- MnNiAsP (space group P3m1, No. 156): r2SCAN calculated band gap 0.0 eV
- KNi2MnCrF12 (space group Pmm2, No. 25): r2SCAN+U density 3.53 g/cm³
- CaCo2Ge2 (calcium cobalt germanide) (space group I4/mmm, No. 139), wavelength: 633, thickness: 10: PBEsol, for the best-conducting or the mean polarisation energy of the lowest plasmon for the best-conducting or the mean polarisation 15.82 eV
- ordered Cs0.75K0.25H (space group Pm-3m, No. 221): LDA mean electron effective mass 0.49 m_e
- Ta2W3 (space group R-3m): PBE+rVV10L formation energy -0.1 eV/atom
- Zr2Be2S (space group P-6m2): r2SCAN formation energy -0.9 eV/atom
- intermetallic BaCa2Bi2 (space group Pnma, No. 62): r2SCAN+rVV10 volume 35 Å³/atom
- SrPt2Si2 (space group P4/nmm), no spin: r2SCAN calculated band gap 0.0 eV
- intermetallic CaAlSn (space group P63/mmc, No. 194): r2SCAN calculated band gap 0.0 eV
- ZrMoNb2N4 (zirconium molybdenum niobium nitride) (space group P-6m2, No. 187): rev-vdW-DF2 density of states within about 0.2 eV of the Fermi level 0.380 states/eV per atom
- Ba2CuScO4 (space group P4/mmm): r2SCAN formation energy -2.8 eV/atom
- Fe2Mo3O12 (space group Pm): r2SCAN+U density 2.89 g/cm³
- Sc2Ni2SnTe (scandium nickel tin telluride) (space group P-4m2, No. 115): PBE density 6.53 g/cm³, energy above competing phases -39 meV/atom, cohesive energy 4.69 eV/atom
- Pd3I4Cl2 (space group I4122, No. 98): PBE formation energy -0.3 eV/atom
- Mg7Al2O10 (space group C2/m): r2SCANh calculated band gap 5.6 eV
- TlNbSeBr4 (space group C2, No. 5): r2SCAN formation energy -1.0 eV/atom
- NaSbS2 (space group Pm, No. 6): optB86b-vdW net magnetic moment 0.0 μB/atom
- CoNiGe (cobalt nickel germanide) (space group P63/mmc, No. 194): r2SCAN density 9.15 g/cm³, energy above competing phases 108 meV/atom, cohesive energy 4.49 eV/atom, states at Fermi level 0.60 per eV per atom
- NaNiSb2 (sodium nickel antimonide) (space group P-3m1, No. 164): PBEsol volume 23 Å³/atom
- intermetallic CaMgSn (space group F-43m, No. 216): r2SCAN calculated least direct gap 1.58 eV
- CsCeCuS3 (space group Cmcm): r2SCAN volume 27 Å³/atom
- LaInO3 (lanthanum indium oxide) (space group Imma, No. 74): r2SCAN net magnetic moment 0.0 μB/atom
- Sr3Si2As4 (space group C2/c, No. 15): HSE06 calculated band gap 1.5 eV
- Sr2NCl (space group R-3m): vdW-DF2 (remark: without LO-TO splitting) highest zone-center phonon frequency 380 cm-1
- intermetallic Ti2NbCu (space group P4/nmm, No. 129): r2SCAN+rVV10 density 6.66 g/cm³, cohesive energy 5.20 eV/atom, states at Fermi level 1.10 per eV per atom
- Cu3SiTe3 (space group R-3, No. 148): r2SCAN density 5.92 g/cm³, cohesive energy 3.34 eV/atom
- Y2TiSiO7 (space group P21, No. 4): r2SCAN net magnetic moment 0.0 μB/atom
- LaTcSi (space group P4/nmm): anisotropic Eliashberg theory in PBEsol superconducting temperature by anisotropic Eliashberg theory 0.7 K
- C (space group Fd-3m): optB88-vdW energy relative to the P63/mmc structure 96.10 meV/atom
- Tl8TeSe3 (space group R-3m): PBE volume 40 Å³/atom
- ordered Sc0.5Al0.5N(10-10) (space group R-3m, No. 166), 4.4 Å thin film: PBEsol calculated band gap 0.1 eV
- GaAl2PAs2 (space group P3m1, No. 156), neutral Ga vacancy defect (v_Ga), 24-atom host supercell, chemical potentials taken from the elemental phases: r2SCAN (remark: doubtful: it includes the strain energy of another functional's geometry) formation energy 4.0 eV